{"formula": "Al2PAs", "sg": "P-4m2, No. 115", "xc": "PBE", "volume of the unit cell (8 atoms) [Å³]": 177.2}
{"formula": "CaPd4In3", "sg": "P4/mmm, No. 123", "xc": "r2SCAN", "volume of the unit cell [Å³]": 146.2, "number of formula units Z": 1}
{"formula": "Ti2CN", "sg": "P4/mmm, No. 123", "xc": "PBE", "volume of the unit cell [Å³]": 39.44, "number of formula units Z": 1, "volume per atom [Å³]": 9.860}
{"formula": "Cu2PbGeSe4", "sg": "I-4", "xc": "RPBE", "volume of the unit cell (16 atoms) [Å³]": 453.5}
{"formula": "Ga2AlAs2P", "sg": "I-4m2, No. 119", "xc": "PET-OMAD-S (machine-learned potential)", "volume of the unit cell [Å³]": 262.6, "number of formula units Z": 2}
{"formula": "W2AlGaS8", "sg": "Cm, No. 8", "xc": "r2SCAN", "volume of the unit cell [Å³]": 459.6, "number of formula units Z": 2, "volume per atom [Å³]": 19.15}
{"formula": "Mo4TcAs4", "sg": "I4/m, No. 87", "xc": "r2SCAN+rVV10", "volume of the unit cell [Å³]": 299.2, "number of formula units Z": 2}
{"formula": "Pt2GeSi", "sg": "P2_1/m, No. 11", "xc": "CHGNet 0.3.0 (machine-learned potential)", "remark": "doubtful: it relaxed to a cell whose proportions differ from the given one's by over 8%", "volume of the unit cell [Å³]": 133.4, "number of formula units Z": 2}
{"formula": "SnHgSTe", "sg": "Pmm2", "xc": "PBEsol", "volume of the unit cell (Z = 1) [Å³]": 107.9, "volume per atom [Å³]": 26.98}
{"formula": "ScBO", "sg": "R-3m, No. 166", "xc": "r2SCAN", "volume of the unit cell (hexagonal axes) [Å³]": 197.1, "number of atoms in the cell": 18}
{"formula": "Al7P4Sb3", "sg": "R3m, No. 160", "xc": "r2SCAN", "volume of the unit cell (hexagonal axes, Z = 3) [Å³]": 1013}
{"formula": "Pd9B", "sg": "Cm, No. 8", "xc": "r2SCAN", "volume of the unit cell [Å³]": 287.0, "number of atoms in the cell": 20}
{"formula": "Ba4ZnCd", "sg": "P2/m, No. 10", "xc": "HISS", "volume of the unit cell [Å³]": 280.4, "number of formula units Z": 1}
{"formula": "MoFe8", "sg": "I4/mmm", "xc": "PET-OMat-S (machine-learned potential)", "volume of the unit cell [Å³]": 215.0, "number of formula units Z": 2}
{"formula": "K12PdTi11S30", "sg": "P1", "xc": "r2SCANh", "volume of the unit cell (54 atoms) [Å³]": 1310, "volume per atom [Å³]": 24.25}
{"formula": "Hf3Ge3N8", "sg": "R-3m, No. 166", "xc": "PBEsol", "volume of the unit cell (hexagonal axes, Z = 3) [Å³]": 487.3}
{"formula": "RhGa3", "sg": "P4_2/mnm, No. 136", "xc": "PET-MAD (a learned potential that was trained on r2SCAN), at its own relaxed structure and not DFT's", "volume of the unit cell (16 atoms) [Å³]": 278.9}
{"formula": "Li2ClF", "sg": "P4/mmm", "xc": "LDA", "volume of the unit cell [Å³]": 47.66, "number of formula units Z": 1, "volume per atom [Å³]": 11.91}
{"formula": "TlSbP2S6", "sg": "P21", "xc": "PET-MAD-S 1.6 (machine-learned potential)", "volume of the unit cell [Å³]": 506.0, "number of formula units Z": 2}
{"formula": "Mo2Ir2PtB5", "sg": "Amm2, No. 38", "xc": "r2SCAN", "volume of the unit cell (20 atoms) [Å³]": 218.0, "volume per atom [Å³]": 10.90}
{"formula": "VOBr (vanadium(III) oxybromide)", "sg": "Pmmn, No. 59", "xc": "PBE+D3(BJ)", "volume of the unit cell (6 atoms) [Å³]": 106.2}
{"formula": "CrReNi8", "sg": "P4/m, No. 83", "xc": "PBEsol", "volume of the unit cell [Å³]": 107.6, "number of formula units Z": 1}
{"formula": "AgRhS2", "sg": "R-3m, No. 166", "xc": "r2SCAN", "volume of the unit cell (hexagonal axes, 12 atoms) [Å³]": 231.5}
{"formula": "AlScInN3", "sg": "P2/m, No. 10", "xc": "HSE06", "volume of the unit cell (12 atoms) [Å³]": 129.1}
{"formula": "Y2CrCo2Al", "sg": "C2/m, No. 12", "xc": "PBEsol", "volume of the unit cell (Z = 2) [Å³]": 192.9}
{"formula": "Y4Se3S", "sg": "R-3m, No. 166", "xc": "r2SCAN+rVV10", "volume of the unit cell (hexagonal axes) [Å³]": 552.5, "number of atoms in the cell": 24}
{"formula": "Sr2Ni3F10", "sg": "C2/m", "xc": "r2SCAN+U", "volume of the unit cell [Å³]": 741.6, "number of formula units Z": 4}
{"formula": "BeS", "sg": "P-3m1", "xc": "SCAN+rVV10", "volume of the unit cell (4 atoms) [Å³]": 62.99}
{"formula": "NiTi2Mo14S31", "sg": "P1, No. 1", "xc": "r2SCAN", "volume of the unit cell (48 atoms) [Å³]": 900.5, "volume per atom [Å³]": 18.76}
{"formula": "RbKLiP", "sg": "P6_3mc, No. 186", "xc": "HSE06", "volume of the unit cell [Å³]": 250.5, "number of atoms in the cell": 8, "volume per atom [Å³]": 31.32}
{"formula": "rock-salt yttrium bismuthide", "xc": "r2SCAN+rVV10", "volume of the unit cell [Å³]": 249.7, "number of formula units Z": 4}
{"formula": "CsCoVF6", "sg": "P-1, No. 2", "xc": "r2SCAN+U", "volume of the unit cell [Å³]": 285.8, "number of formula units Z": 2, "volume per atom [Å³]": 15.88}